Ni6InBi (P4/mmm) / DFT-r2SCAN / total spin magnetization with SOC: 0.27 μB per formula unit
Cs<sub>3</sub>Ta<sub>2</sub>Ni<sub>3</sub>S<sub>8</sub> (C2, No. 5) / r²SCAN+rVV10 / total spin magnetization with SOC: 2.99 μB per formula unit
Ba<sub>8</sub>BiP<sub>4</sub> (C2/m, No. 12) / r²SCAN+rVV10 / total spin magnetization with SOC: 0.95 μB per formula unit
Y<sub>6</sub>GaSn<sub>2</sub> (P-62m, No. 189) / DFT-r2SCAN / total spin magnetization with SOC: 5.08 μB per formula unit
Fr<sub>4</sub>NaHg<sub>3</sub>F<sub>12</sub> (Im-3m, No. 229) / DFT-r2SCAN / total spin magnetization with SOC: 0.94 μB per formula unit
Ba<sub>3</sub>Sr<sub>2</sub>Au<sub>2</sub> (C2/m, No. 12) / DFT-r2SCAN / total spin magnetization with SOC: 0.34 μB per formula unit
TaNi<sub>8</sub> (I4/mmm, No. 139) / DFT-r2SCAN / total spin magnetization with SOC: 2.48 μB per formula unit
KIr<sub>4</sub>O<sub>8</sub> (I4/m, No. 87) / DFT-r2SCAN / total spin magnetization with SOC: 1.48 μB per formula unit
La<sub>5</sub>Zn<sub>2</sub>Sb (I4/mcm, No. 140) / DFT-r2SCAN / total spin magnetization with SOC: 0.65 μB per formula unit
TaWCr<sub>4</sub> (F-43m, No. 216) / DFT-r2SCAN / total spin magnetization with SOC: 0.00 μB per formula unit
KRa<sub>4</sub>F<sub>10</sub> (I4/m, No. 87) / DFT-r2SCAN / total spin magnetization with SOC: 0.67 μB per formula unit
Pd12Au3Sb (P4/mmm) / DFT-r2SCAN / total spin magnetization with SOC: 1.29 μB per formula unit